Computed values

Compound & Symmetry & System & Functional & Computed band gap [eV] & experiment \\
\hline
CoTi3 & Immm & [100]–[001] shear strain: +3% & HSE06 & 0.0 & unstrained CoTi3 (phase not stated): band gap = 0 eV (a metal, no gap) \\
tungstenite (S2W) & P63/mmc & [1-100]–[0001] shear strain: +3.6% & HSE06+D3 & 1.7 & unstrained S2W (P63/mmc): band gap = 1.35 eV (indirect, bulk) \\
AuGaTe2 & P1 & - & HSE06+D3(BJ) & 0.0 & - \\
C3TaTi2 & Immm & - & HSE06 & 0.0 & - \\
CaGeSe4Tl2 & I-42m & - & r²SCAN+rVV10 & 1.0 & - \\
C4H12Br4FeAs & F-43m & - & HSE06+D3 & 3.2 & - \\
HfMgN4Sc2 & P2/m & - & r2SCAN & 0.1 & - \\
Ti4MoC4N & R-3m & - & r2SCAN & 0.0 & - \\
TaVO4 & P2/c & - & HSE06 & 3.0 & - \\
Al2GeTe & I-42d & [100]–[001] shear strain: +0.75% & PBEsol & 1.0 & - \\
HfO2 & P42/nmc & under uniaxial strain of +3% in the [001] direction & DD-RSH-CAM & 7.4 & unstrained HfO2 (monoclinic, P21/c): band gap = 5.7 eV \\
Sb5TiY4 & Pmma & - & r²SCAN+rVV10 & 0.0 & - \\